DFT results

HSE06 hybrid DFT gives lead titanium oxide [P2/c, #13] a computed band gap of 3.9 eV.